DFT results

Fr2PdPtH4 in #38 / r2SCAN-L / cell volume V: 367.6 Å³ / number of atoms in the cell: 16
ordered Cd0.6Hg0.4Te in #119 / PET-MAD-S 1.6 (machine-learned potential) / unit-cell volume (20 atoms): 706.6 Å³
Ti2CuIn in #123 / DFT (PBEsol) / cell volume: 64.13 Å³ / number of formula units Z: 1
Hf2RhAu3 in P4mm / r2SCAN meta-GGA / volume of the unit cell (Z = 1): 106.6 Å³
La5Ag2Sn in #140 / DFT (PBEsol) / unit cell volume: 942.1 Å³ / number of atoms in the cell: 32
Co2Cu in #164 / PET-OMat-S (machine-learned potential) / volume of the unit cell: 33.51 Å³ / number of atoms in the cell: 3 / volume per atom: 11.17 Å³
B1 LaP / r2SCAN meta-GGA / conventional cell volume: 223.8 Å³ / number of formula units Z: 4
NbMo7 in #123 / SCAN+rVV10 / volume of the unit cell (Z = 1): 126.2 Å³
ZrRhCuSi2 in #119 / PET-MAD-S 1.6 (machine-learned potential) / cell volume V: 146.9 Å³ / number of formula units Z: 2
CaSr3Zn2 in P4mm / r2SCAN meta-GGA / unit cell volume (6 atoms): 212.6 Å³
Ni5CuP in #123 / r2SCAN meta-GGA / volume of the conventional unit cell (Z = 1): 77.53 Å³
HfTiWC in P-6m2 / DFT (PBEsol) / unit cell volume (Z = 2): 118.7 Å³
Zr2Nb2In in #139 / r2SCAN meta-GGA / volume of the conventional unit cell: 206.9 Å³ / number of formula units Z: 2
V3WRu2 in #65 / PET-OMat-S (machine-learned potential) / conventional cell volume: 334.4 Å³ / number of atoms in the cell: 24
CoPdNiSi6 in #44 / optB88-vdW / volume of the conventional unit cell: 260.5 Å³ / number of atoms in the cell: 18
Ga2Al3Sb5 in Cm / PET-OMat-S (machine-learned potential) / unit cell volume: 603.0 Å³ / number of atoms in the cell: 20 / volume per atom: 30.15 Å³
Ag5In in #12 / r2SCAN meta-GGA / unit-cell volume (Z = 2): 215.8 Å³
ordered Hg0.5Zn0.5Se in #156 / PET-OMat-S (machine-learned potential) / volume of the conventional unit cell (4 atoms): 108.4 Å³ / volume per atom: 27.09 Å³
ordered Al0.5In0.5Sc in #123 / BEEF-vdW / volume of the unit cell (4 atoms): 84.27 Å³
La2Si2Te in #166 / PET-OMat-S (machine-learned potential) / unit cell volume (hexagonal axes, 15 atoms): 395.3 Å³
Pt2Pd in #139 / r2SCAN meta-GGA / volume of the conventional unit cell: 90.80 Å³ / number of atoms in the cell: 6 / volume per atom: 15.13 Å³
Pd3P2S8 in #164 / PET-MAD-S 1.6+D3(BJ) (machine-learned potential) / unit cell volume (13 atoms): 296.4 Å³
RuCu in #221 / DFT (PBEsol) / unit cell volume (Z = 1): 24.77 Å³
Ca3MgTe8 in #148 / r2SCAN meta-GGA / unit cell volume (hexagonal axes, 36 atoms): 1240 Å³ / volume per atom: 34.44 Å³
ZrC in #160 / r2SCAN meta-GGA / volume of the conventional unit cell (hexagonal axes): 1079 Å³ / number of formula units Z: 33
SrPtMnGe2 in #119 / DFT (PBEsol) / cell volume (10 atoms): 189.7 Å³ / volume per atom: 18.97 Å³
Al2NP in #156 / MACE-MPA-0 (machine-learned potential) / unit-cell volume (4 atoms): 60.80 Å³
CsNiCl3 in #194 / DFT (PBEsol) / conventional cell volume: 254.2 Å³ / number of formula units Z: 2
CaAg4Sb2 in #166 / PET-OMAD-S (machine-learned potential) / unit cell volume (hexagonal axes, Z = 3): 446.3 Å³
Na2SnF6 in P-31m / HSE06 hybrid DFT / unit-cell volume: 124.6 Å³ / number of formula units Z: 1
Ba3TiNb32O56 in Pm / r2SCAN meta-GGA / volume of the unit cell (92 atoms): 1155 Å³
BaScTe3 in #12 / r2SCAN meta-GGA (remark: doubtful: it relaxed to a cell whose proportions differ from the given one's by over 8%) / cell volume V (20 atoms): 769.0 Å³ / volume per atom: 38.45 Å³